Computed values

orthorhombic Cu$_{2}$CdGeSe$_{2}$S$_{2}$ in Fmm2, copper vacancy defect by r²SCAN with HSE06 band edges -> acceptor ionization energy (0/−1) 0.05 eV, (0/−1) defect level below the bottom of the conduction band 1.17 eV
tetragonal Ca$_{2}$Rh$_{4}$InGe$_{3}$ in P-4m2 by r2SCAN meta-GGA -> Bader partial charge averaged over Ca sites 1.44 e, Bader partial charge averaged over Rh sites -0.85 e, Bader partial charge averaged over In sites 0.46 e, Bader partial charge averaged over Ge sites 0.01 e
P4/mmm K2PtCl4(100) on P63mc CdS(10-10) by r²SCAN+rVV10 with HSE06 band edges -> valence band step from CdS to K$_{2}$PtCl$_{4}$ 0.310 eV, conduction band step from CdS to K$_{2}$PtCl$_{4}$ 1.19 eV
rhombohedral RbScTe$_{2}$ in R-3m, +1% uniaxial strain along [1-100] by DFT (PBEsol) (remark: without LO-TO splitting) -> top zone-centre optical mode 232 1/cm